With DFT-r2SCAN, we obtain for Zn6Pt5Ca3 [Pmmn] an E_above_hull of 27 meV per atom, an atomization energy per atom of 3.86 eV/atom, a DOS at the Fermi level of 0.37 per eV per atom, a bare Sommerfeld coefficient of 12.2 mJ/(mol K²), a ρ of 9.85 g cm⁻³ and an E_form (SOC) of -0.729 eV/atom.
Calculations on PdRhCoTa [Pmmm] with DFT-r2SCAN yield an E_above_hull of 50 meV per atom, an atomization energy per atom of 5.92 eV/atom, a DOS at the Fermi level of 0.36 per eV per atom, a bare Sommerfeld coefficient of 3.36 mJ/(mol K²), a ρ of 13.31 g cm⁻³ and an E_form (SOC) of -0.367 eV/atom.